Compound, Space group, Case, Method, Result
Al2 La3 Y1, Pmc2₁, -, r²SCAN, nearest neighbours (La–Al) 3.10 Å; nearest neighbours (Y–Al) 3.20 Å
Y4CoAg, C2/c, "(100) surface, 8.1 Å film", PBEsol, mean distance to the nearest neighbour 2.719 Å; shortest distance between two atoms 2.528 Å